Ag(AsF6)2 [P-1] by r2SCAN+rVV10 -> vibrational free energy (50 K) 62 meV/atom, vibrational free energy (100 K) 59 meV/atom, vibrational free energy (200 K) 47 meV/atom, vibrational free energy (298 K) 26 meV/atom, vibrational free energy (600 K) -73 meV/atom, vibrational free energy (1000 K) -260 meV/atom
olivine-type CaYGaO4 by r2SCAN -> vibrational free energy (50 K) 63 meV/atom, vibrational free energy (100 K) 61 meV/atom, vibrational free energy (200 K) 53 meV/atom, vibrational free energy (298 K) 36 meV/atom, vibrational free energy (600 K) -51 meV/atom, vibrational free energy (1000 K) -223 meV/atom
Cu by r2SCAN -> vibrational free energy (50 K) 32 meV/atom, vibrational free energy (100 K) 29 meV/atom, vibrational free energy (200 K) 12 meV/atom, vibrational free energy (298 K) -16 meV/atom, vibrational free energy (600 K) -144 meV/atom, vibrational free energy (1000 K) -374 meV/atom
CaMg14NiO16 [Pmmm] by r2SCAN+U -> vibrational free energy (50 K) 71 meV/atom, vibrational free energy (100 K) 71 meV/atom, vibrational free energy (200 K) 66 meV/atom, vibrational free energy (298 K) 54 meV/atom, vibrational free energy (600 K) -16 meV/atom, vibrational free energy (1000 K) -166 meV/atom
CrP2S6 [R3] by r2SCAN+rVV10 -> vibrational free energy (50 K) 49 meV/atom, vibrational free energy (100 K) 46 meV/atom, vibrational free energy (200 K) 33 meV/atom, vibrational free energy (298 K) 11 meV/atom, vibrational free energy (600 K) -96 meV/atom, vibrational free energy (1000 K) -295 meV/atom
BaAu2SiSe3S [P1] by r2SCAN+rVV10 -> vibrational free energy (50 K) 28 meV/atom, vibrational free energy (100 K) 21 meV/atom, vibrational free energy (200 K) -6 meV/atom, vibrational free energy (298 K) -43 meV/atom, vibrational free energy (600 K) -199 meV/atom, vibrational free energy (1000 K) -466 meV/atom
MnVF4 [P21/c] by r2SCAN+U -> vibrational free energy (50 K) 49 meV/atom, vibrational free energy (100 K) 47 meV/atom, vibrational free energy (200 K) 35 meV/atom, vibrational free energy (298 K) 14 meV/atom, vibrational free energy (600 K) -89 meV/atom, vibrational free energy (1000 K) -283 meV/atom
BaCuSF [P4/nmm] by r2SCAN -> vibrational free energy (50 K) 29 meV/atom, vibrational free energy (100 K) 24 meV/atom, vibrational free energy (200 K) 2 meV/atom, vibrational free energy (298 K) -30 meV/atom, vibrational free energy (600 K) -173 meV/atom, vibrational free energy (1000 K) -422 meV/atom